Simulation summary

tetragonal Cl₇K₂Mg₂Rb in I4/mmm, #139; r2SCAN+rVV10; average electron effective mass: 0.45 mₑ
cubic Mg₄O₈SiTi in F-43m, #216; PBEsol (remark: doubtful); average electron effective mass: 3.65 mₑ
monoclinic AlF₆InSn in Cm, #8; r2SCAN+rVV10; average electron effective mass: 1.20 mₑ
monoclinic C₁₄H₂₀N₂O₃ in C2, #5; r2SCAN+rVV10; average electron effective mass: 7.50 mₑ